Calculated properties

We ran HSE06 hybrid DFT on Tl2NiBr5 [I4mm, tetragonal] and found that its largest magnitude of the magnetisation integrated over one Ni-centred atomic sphere is 1.26 μ_B. When Y5AsSe5 [C2/m, monoclinic] is calculated with r²SCAN+rVV10, the N_4d(E_F) of Y in states/(eV·Y atom) is 0.52, the N_4s(E_F) of As in states/(eV·As atom) is 0.002, the N_4p(E_F) of As in states/(eV·As atom) is 0.063 and the N_4p(E_F) of Se in states/(eV·Se atom) is 0.052. When LaNpO5 [C2/c, monoclinic] is calculated with r2SCAN meta-GGA, the magnetization M is 0.00 μ_B/atom. When KCo2S2 [I4/mmm, tetragonal] is calculated with r2SCAN meta-GGA, the EFG tensor eigenvalue V_zz for K is -1.26 ×10²¹ V/m², the asymmetry parameter of the electric field gradient at K is 0.00, the magnitude of the K quadrupole coupling constant is 1.83 MHz, the highest K NQR frequency is 0.915 MHz, the EFG tensor eigenvalue V_zz for Co is 1.55 ×10²¹ V/m² and the asymmetry parameter of the electric field gradient at Co is 0.00.